{"formula": "ScVCo₂Bi₂", "sg": "I-42d, no. 122", "xc": "r2SCAN", "magnetic moment [μB per formula unit]": 0.00}
{"formula": "Co₃Ni₂Si₅", "sg": "P4/mmm, no. 123", "xc": "HSE06", "remark": "another spin order may be lower", "magnetic moment [μB per formula unit]": 2.82}
{"formula": "Ca₂PdAu", "sg": "Fm-3m, no. 225", "xc": "r2SCAN", "magnetic moment [μB per formula unit]": 0.00}
{"formula": "Mn₃Pt₇", "sg": "C2/m, no. 12", "xc": "r2SCAN", "magnetic moment [μB per formula unit]": 0.00}
{"formula": "Zr₆AuAl₂", "sg": "P-62m, no. 189", "xc": "r2SCAN+rVV10", "magnetic moment [μB per formula unit]": 0.00}
{"formula": "TcSn₁₆Ge₈Si₇", "sg": "P-4, no. 81", "xc": "r2SCAN", "magnetic moment [μB per formula unit]": 0.00}
{"formula": "AlGeBO₅", "sg": "Pnnm, no. 58", "xc": "r2SCAN", "magnetic moment [μB per formula unit]": 0.00}
{"formula": "Zn3Se3·8H2O", "sg": "Imm2", "xc": "r2SCAN+rVV10", "magnetic moment [μB per formula unit]": 0.00}
{"formula": "Fe₃V(PO₄)₄", "sg": "Pm, no. 6", "xc": "r2SCAN+U", "magnetic moment [μB per formula unit]": 0.00}
{"formula": "Sm₂Os₂Al", "sg": "Immm, no. 71", "xc": "r2SCAN", "remark": "4f moments left out", "magnetic moment [μB per formula unit]": 0.00}
{"formula": "Cu5Se3", "sg": "P21", "xc": "r2SCAN+rVV10", "remark": "the magnetic order is undecided", "magnetic moment [μB per formula unit]": 0.55}
{"formula": "LiMgH₄", "sg": "P4/mmm, no. 123", "xc": "r2SCAN", "magnetic moment [μB per formula unit]": 0.00}